Computed values

We ran r2SCAN with HSE06 band edges on Pm substituting for Cu (Pm_Cu) in Ga2Cu2Se3S (C2) (remark: further charges may be stable; 4f levels left out) and found that its (2+/0) charge transition level above the VBM is 1.27 eV and its (2+/0) charge transition level below the CBM is 0.27 eV. We ran DD-RSH-CAM on a Ca monovacancy (V_Ca) in SnPtCa2O6 (P2_1/c) (remark: further charges may be stable) and found that its (-/2-) charge transition level above the VBM is 1.27 eV and its (-/2-) charge transition level below the CBM is 2.43 eV. We ran DFT-HSE06 on a N monovacancy (v_N) in VSr2N3 (C2/c) (Wyckoff site 8f, x = 0.22, y = 0.34, z = 0.37) and found that its (3+/+) charge transition level above the VBM is 0.87 eV and its (3+/+) charge transition level below the CBM is 1.67 eV. We ran DFT-HSE06 on F substituting for O (F_O) in rhombohedral AlBiO3 (remark: further charges may be stable) and found that its (+/0) charge transition level above the VBM is 4.14 eV and its (+/0) charge transition level below the CBM is 0.00 eV. When a native Pt interstitial (Pt_i) in Pt3Mg2O8 (C2/m) is calculated with r2SCAN with HSE06 band edges (remark: further charges may be stable), the (2+/0) charge transition level above the VBM is 1.27 eV, the (2+/0) charge transition level below the CBM is 1.77 eV, the (0/-) charge transition level above the VBM is 1.86 eV, the (0/-) charge transition level below the CBM is 1.18 eV, the (-/2-) charge transition level above the VBM is 2.87 eV and the (-/2-) charge transition level below the CBM is 0.17 eV. When Si on In's site next to a vacancy of P in zinc-blende InP (F-43m) is calculated with DFT-HSE06 (remark: at or just beyond a band edge in HSE06), the (0/-) charge transition level above the VBM is 1.42 eV and the (0/-) charge transition level below the CBM is -0.07 eV. We ran r2SCAN with HSE06 band edges on a C monovacancy (V_C) in Al3BC3 (P6_3cm) (on the 6c site with fractional coordinates (0.33, 0, 0.02)) (remark: further charges may be stable) and found that its (2+/+) charge transition level above the VBM is 1.30 eV, its (2+/+) charge transition level below the CBM is 1.28 eV, its (+/0) charge transition level above the VBM is 1.80 eV, its (+/0) charge transition level below the CBM is 0.77 eV, its (0/-) charge transition level above the VBM is 2.47 eV and its (0/-) charge transition level below the CBM is 0.10 eV. When a Ta-on-Lu antisite defect (Ta_Lu) in M'-lutetium orthotantalate is calculated with r2SCAN with HSE06 band edges, the (2+/+) charge transition level above the VBM is 4.08 eV, the (+/0) charge transition level above the VBM is 4.86 eV, the (+/0) charge transition level below the CBM is 0.89 eV, the (0/-) charge transition level above the VBM is 4.98 eV and the (0/-) charge transition level below the CBM is 0.77 eV. When interstitial H (H_i) in ZnSr2SbP (P2_1/m) is calculated with r2SCAN+rVV10 with HSE06 band edges, the (+/-) charge transition level above the VBM is 0.18 eV and the (+/-) charge transition level below the CBM is 0.81 eV. When C substituting for O (C_O) in anhydrite (anhydrous calcium sulfate) (Wyckoff site 8f, x = 0, y = 0.2, z = 0.58) is calculated with DD-RSH-CAM, the (-/2-) charge transition level above the VBM is 7.68 eV and the (-/2-) charge transition level below the CBM is 3.15 eV. When C substituting for As (C_As) in In2CdGeAs4 (I-42m) is calculated with DD-RSH-CAM, the (0/-) charge transition level above the VBM is 0.02 eV and the (0/-) charge transition level below the CBM is 0.52 eV. We ran DFT-r2SCAN on Al on Si's site next to interstitial F in 4H-SiC (P63mc) (remark: at or just beyond a band edge in HSE06) and found that its (+/0) charge transition level above the VBM is -0.21 eV. When Al substituting for Ti (Al_Ti) in TiS2 (titanium disulphide) (R-3m) is calculated with DD-RSH-CAM, the (0/-) charge transition level above the VBM is 0.00 eV and the (0/-) charge transition level below the CBM is 0.74 eV. We ran DFT-r2SCAN on Ge on In's site next to N on O's site in bixbyite In2O3 (Ia-3) (remark: the host may rearrange around Ge_In–N_O(+5); Ge_In–N_O(+5) may not be converged) and found that its (5+/3+) charge transition level above the VBM is -0.35 eV. When In on Ga's site next to Li on Ga's site in beta-Ga2O3 (C2/m) is calculated with DFT-r2SCAN, the (0/-) charge transition level above the VBM is 0.52 eV and the (-/2-) charge transition level above the VBM is 0.92 eV. When a native S interstitial (S_i) in SrAl2S4 (strontium thioaluminate) (Fddd) is calculated with DFT-HSE06 (remark: further charges may be stable), the (2+/0) charge transition level above the VBM is 0.66 eV, the (2+/0) charge transition level below the CBM is 4.16 eV, the (0/2-) charge transition level above the VBM is 2.64 eV and the (0/2-) charge transition level below the CBM is 2.17 eV. We ran DFT-HSE06 on a complex of P substituting for Si and F substituting for O (P_Si–F_O) in Si2N2O (disilicon dinitride oxide) (Cmc2_1) (remark: some electrons of F_O–P_Si(-4) may be the host's own; F_O–P_Si(-4) may not be converged) and found that its (2-/4-) charge transition level above the VBM is 5.96 eV and its (2-/4-) charge transition level below the CBM is 0.64 eV. We ran DFT-HSE06 on Sn substituting for Sb (Sn_Sb) in stibioclaudetite (SbAsO3) and found that its (+/0) charge transition level above the VBM is 1.21 eV, its (+/0) charge transition level below the CBM is 3.29 eV, its (0/-) charge transition level above the VBM is 1.67 eV and its (0/-) charge transition level below the CBM is 2.83 eV. We ran r2SCAN with HSE06 band edges on Sb substituting for Mo (Sb_Mo) in MoO3 (molybdic oxide) (P6_3/m) and found that its (2+/+) charge transition level above the VBM is 1.22 eV, its (2+/+) charge transition level below the CBM is 3.10 eV, its (+/0) charge transition level above the VBM is 1.51 eV, its (+/0) charge transition level below the CBM is 2.81 eV, its (0/-) charge transition level above the VBM is 2.68 eV and its (0/-) charge transition level below the CBM is 1.64 eV. We ran DFT-HSE06 on interstitial O in TiGeO4 (Cmmm) (remark: further charges may be stable) and found that its (0/2-) charge transition level above the VBM is 2.72 eV and its (0/2-) charge transition level below the CBM is 0.18 eV. When Al on Se's site in chalcopyrite AgAlSe2 (I-42d) is calculated with r2SCAN with HSE06 band edges, the (+/0) charge transition level above the VBM is 1.24 eV, the (+/0) charge transition level below the CBM is 1.06 eV, the (0/-) charge transition level above the VBM is 1.67 eV and the (0/-) charge transition level below the CBM is 0.64 eV. When Zr on Sn's site in Zr3Sn2Se8 (C2/m) is calculated with DD-RSH-CAM (remark: further charges may be stable), the (2+/+) charge transition level above the VBM is 0.85 eV, the (2+/+) charge transition level below the CBM is 0.00 eV, the (+/0) charge transition level above the VBM is 0.85 eV and the (+/0) charge transition level below the CBM is 0.00 eV. We ran PBE0 on C on N's site next to S on N's site in wurtzite AlN (P63mc) (remark: at or just beyond a band edge in HSE06) and found that its (0/-) charge transition level above the VBM is 6.08 eV and its (0/-) charge transition level below the CBM is 0.24 eV. We ran r2SCAN with HSE06 band edges on C substituting for P (C_P) in chalcopyrite-type BeSiP2 and found that its (0/-) charge transition level above the VBM is 0.09 eV and its (0/-) charge transition level below the CBM is 1.78 eV.